Task: estimate the DFT (r2SCAN) result for sillenite Bi12TiO20 (remark: signs depend on the cell's orientation).
Answer: Pockels coefficient (r41) 4.75 pm/V

Q: What does r2SCAN and r2SCAN+rVV10 give for AgMg2AlSe4 in I-42m (remark: signs depend on the cell's orientation)?
A: The Pockels coefficient (r63) is 0.97 pm/V and the Pockels coefficient (r41) is 0.89 pm/V.

Task: estimate the DFT (r2SCAN) result for Mg(IO3)2 in P21 (remark: signs depend on the cell's orientation).
Answer: Pockels coefficient (r22) 8.44 pm/V, Pockels coefficient (r43) 5.89 pm/V, Pockels coefficient (r32) 5.64 pm/V, Pockels coefficient (r61) 5.16 pm/V, Pockels coefficient (r12) 4.84 pm/V and Pockels coefficient (r63) 1.16 pm/V

Q: What does r2SCAN and r2SCAN+rVV10 give for TlAgTeO3 in Iba2 (remark: signs depend on the cell's orientation)?
A: The Pockels coefficient (r13) is -1.87 pm/V, the Pockels coefficient (r23) is -1.87 pm/V, the Pockels coefficient (r42) is -1.79 pm/V, the Pockels coefficient (r51) is -1.35 pm/V and the Pockels coefficient (r33) is 0.93 pm/V.